{"compound": "BaSr2Ag3P3", "space_group": "P6322", "method": "r2SCAN meta-GGA", "density [g/cm^3]": 5.53, "decomposition energy ΔEd (compound minus competing phases) [meV atom⁻¹]": 11, "cohesive energy [eV per atom]": 3.59}
{"compound": "Li4TeO5", "space_group": "P-1", "method": "r2SCAN meta-GGA", "density [g/cm^3]": 4.29, "decomposition energy ΔEd (compound minus competing phases) [meV atom⁻¹]": -45, "cohesive energy [eV per atom]": 4.19}
{"compound": "MgGaCl3", "space_group": "R-3", "method": "vdW-DF3-opt2", "density [g/cm^3]": 2.62, "decomposition energy ΔEd (compound minus competing phases) [meV atom⁻¹]": 34}
{"compound": "Sc3Pt2", "space_group": "R-3", "method": "r2SCAN meta-GGA", "density [g/cm^3]": 8.64, "decomposition energy ΔEd (compound minus competing phases) [meV atom⁻¹]": 42, "cohesive energy [eV per atom]": 5.80, "DOS at EF [per eV per atom]": 1.04}
{"compound": "Bi5Mn3Fe3O18", "space_group": "P1", "method": "r2SCAN+U", "density [g/cm^3]": 7.97, "decomposition energy ΔEd (compound minus competing phases) [meV atom⁻¹]": 75}
{"compound": "Ga5Al6", "space_group": "I4/mmm", "method": "r2SCAN meta-GGA", "density [g/cm^3]": 4.60, "cohesive energy [eV per atom]": 3.18, "DOS at EF [per eV per atom]": 0.294}
{"compound": "NbSiSb", "space_group": "P4/nmm", "method": "r2SCAN meta-GGA", "density [g/cm^3]": 7.35, "cohesive energy [eV per atom]": 5.01, "DOS at EF [per eV per atom]": 0.157}
{"compound": "alpha-B2O3", "space_group": "P3121", "method": "r2SCAN meta-GGA", "density [g/cm^3]": 2.53, "decomposition energy ΔEd (compound minus competing phases) [meV atom⁻¹]": -1925, "cohesive energy [eV per atom]": 6.72, "experimental value": "density 2.56 g/cm³ (B2O3-I (hexagonal)), cohesive energy 6.4718 eV per atom (hexagonal, 0 K)"}
{"compound": "Sc2RuGa", "space_group": "Fm-3m", "method": "DFT (PBE)", "density [g/cm^3]": 6.14, "decomposition energy ΔEd (compound minus competing phases) [meV atom⁻¹]": 61, "cohesive energy [eV per atom]": 4.99, "DOS at EF [per eV per atom]": 0.52}
{"compound": "CoPt2Zn", "space_group": "P4/mmm", "method": "r2SCAN meta-GGA", "density [g/cm^3]": 15.37, "decomposition energy ΔEd (compound minus competing phases) [meV atom⁻¹]": 36, "cohesive energy [eV per atom]": 4.74, "DOS at EF [per eV per atom]": 0.38}
{"compound": "Li2PtN", "space_group": "P6/mmm", "method": "r2SCAN+rVV10", "density [g/cm^3]": 7.70, "decomposition energy ΔEd (compound minus competing phases) [meV atom⁻¹]": 146, "cohesive energy [eV per atom]": 3.91, "DOS at EF [per eV per atom]": 0.22}
{"compound": "Sr3GaN3", "space_group": "P63/m", "method": "r2SCAN meta-GGA", "density [g/cm^3]": 4.64, "decomposition energy ΔEd (compound minus competing phases) [meV atom⁻¹]": -30, "cohesive energy [eV per atom]": 4.03, "experimental value": "density 4.616 g/cm³ (hexagonal, 235 K, calculated from X-ray cell)"}
{"compound": "ScCu2Zn2Ga", "space_group": "Cmmm", "method": "r2SCAN meta-GGA", "density [g/cm^3]": 6.95, "decomposition energy ΔEd (compound minus competing phases) [meV atom⁻¹]": 34, "cohesive energy [eV per atom]": 3.25, "DOS at EF [per eV per atom]": 0.35}
{"compound": "Cs3SbBr6", "space_group": "R-3", "method": "r2SCAN+rVV10", "density [g/cm^3]": 3.86, "decomposition energy ΔEd (compound minus competing phases) [meV atom⁻¹]": 56, "cohesive energy [eV per atom]": 2.89}
{"compound": "Rb2MnSe4", "space_group": "I-42d", "method": "r2SCAN meta-GGA", "density [g/cm^3]": 3.79, "decomposition energy ΔEd (compound minus competing phases) [meV atom⁻¹]": 56, "cohesive energy [eV per atom]": 3.05}
{"compound": "Zr2N2Se", "space_group": "P63/mmc", "method": "r2SCAN meta-GGA", "density [g/cm^3]": 6.27, "decomposition energy ΔEd (compound minus competing phases) [meV atom⁻¹]": -155, "cohesive energy [eV per atom]": 6.59}
{"compound": "Hg2Cd", "space_group": "I4/mmm", "method": "r2SCAN meta-GGA", "density [g/cm^3]": 11.94, "decomposition energy ΔEd (compound minus competing phases) [meV atom⁻¹]": 10, "cohesive energy [eV per atom]": 0.65, "DOS at EF [per eV per atom]": 0.28}
{"compound": "RaZnAsF", "space_group": "P4/nmm", "method": "r2SCAN+rVV10", "density [g/cm^3]": 7.16, "decomposition energy ΔEd (compound minus competing phases) [meV atom⁻¹]": -31, "cohesive energy [eV per atom]": 3.89}
{"compound": "Sr2CoGaO5", "space_group": "P1", "method": "r2SCAN+U", "density [g/cm^3]": 5.34}
{"compound": "TlBiO2", "space_group": "Pmm2", "method": "r2SCAN meta-GGA", "density [g/cm^3]": 8.84, "decomposition energy ΔEd (compound minus competing phases) [meV atom⁻¹]": 98, "cohesive energy [eV per atom]": 3.49}
{"compound": "Ti2NbAs", "space_group": "P42/mmc", "method": "r2SCAN meta-GGA", "density [g/cm^3]": 6.78, "decomposition energy ΔEd (compound minus competing phases) [meV atom⁻¹]": 221, "DOS at EF [per eV per atom]": 1.26}
{"compound": "hexagonal SrNiO3", "method": "r2SCAN meta-GGA", "density [g/cm^3]": 5.44, "cohesive energy [eV per atom]": 4.93}
{"compound": "CuMnF4", "space_group": "Pc", "method": "r2SCAN+U", "density [g/cm^3]": 4.65, "decomposition energy ΔEd (compound minus competing phases) [meV atom⁻¹]": 2}
{"compound": "Li2Ge(CN2)2", "space_group": "P-3m1", "method": "r2SCAN+rVV10", "density [g/cm^3]": 2.64, "decomposition energy ΔEd (compound minus competing phases) [meV atom⁻¹]": 222, "cohesive energy [eV per atom]": 4.93}